DFT results

Formula & Symmetry & Case & lab value & Functional & Theoretical energy gap [eV] \\
\hline
Li$_2$MgTiO$_4$ & I$\bar{4}$m2 & (100) facet, slab thickness = 4.0 Å & - & WC & 3.7 \\
Fe$_7$Ni$_3$ & - & (100) surface slab, roughly 13 Å in thickness, a {110} face of the cubic parent, outermost iron substituted with manganese & - & BLYP & 0.0 \\
NiTi$_2$O$_5$ & C2/c & - & - & HSE06 & 3.7 \\
NaAgSe & Pnma & - & - & HSE06 & 0.8 \\
RbScTe$_2$ & R$\bar{3}$m & (11$\bar{2}$0) facet, slab thickness = 10.6 Å & - & LDA & 0.9 \\
Fe$_3$Pd$_2$Pt & Cmmm & - & - & r2SCAN & 0.0 \\
high-pressure clinoenstatite (MgSiO$_3$) & C2/c & - & MgSiO3 (enstatite, Pbca): band gap = 8.8 eV (300 K, normal-incidence specular reflectance) & SCAN0 & 7.8 \\
AlNbO4 & P21212 & -1% biaxial strain in the (100) plane & - & GW (G0W0@r2SCAN) & 3.9 \\
ordered Hg$_{0.25}$Mg$_{0.75}$Se$_{0.75}$Te$_{0.25}$ & P3m1 & +2.4% equibiaxial strain in (11$\bar{2}$0), other strain components zero & - & B3LYP+SOC & 1.0 \\
SrCa$_2$YTe$_4$ & P2/m & - & - & AM05 & 0.0 \\
Rb3Cu5Se5 & C2221 & - & - & PBEsol & 0.0 \\
Nb$_8$Mn & I4/mmm & - & - & HSE06 & 0.0 \\
C$_7$H$_8$N$_4$S & P2$_1$ & - & - & HSE06 & 3.4 \\
SrLaBiTe & P4/mmm & - & - & r2SCANh & 0.5 \\
Cs$_2$ThO$_3$ & C2/m & - & - & r2SCAN & 3.5 \\
Cr(SO4)2Cl & C2/m & - & - & HSE06 & 0.0 \\
LaCoRu & Imma & - & - & HSE06 & 0.0 \\
La$_4$Ag$_3$Au & P4/mmm & - & - & WC & 0.0 \\
ordered In$_{0.2}$Ga$_{0.8}$P$_{0.6}$As$_{0.4}$ & I$\bar{4}$m2 & - & - & LDA & 0.8 \\
InCSO$_3$F$_3$ & P$\bar{1}$ & - & - & HSE06 & 4.9 \\
CsRbCaCl$_4$ & I4mm & biaxial ε$_∥$ = -1.2%, (001) plane & - & r2SCANh+SOC & 6.4 \\
NaAcOBr$_2$ & P4/nmm & - & - & HSE06 & 5.5 \\
ZrPt$_8$ & I4/mmm & - & - & LDA & 0.0 \\
BaHgGeTe$_4$ & Ama2 & - & - & HSE06 & 1.1 \\
Na$_2$B$_8$O$_{13}$ & P2$_1$/c & - & - & HSE06+D3 & 7.4 \\
SbInS$_3$ & R3c & - & - & PBEsol & 1.2 \\
WPt2Ge3 & Pmc21 & (110) surface, 10.1 Å film & - & HSE06 & 0.0 \\
ordered ZnSnAs$_{1.5}$P$_{0.5}$ & C2 & - & - & GW (G0W0@r2SCAN) & 1.0 \\
Sn2Si3Ge5 & R3m & - & - & HISS+SOC & 0.4 \\
Rh$_3$PtGa$_2$ & P2/m & - & - & HSE06 & 0.0 \\
LuIn$_3$C$_3$ & P6$_3$/mmc & - & - & SG4 & 0.3 \\
Ag$_3$Sc$_3$TiTe$_8$ & R$\bar{3}$m & - & - & HSE06 & 0.4 \\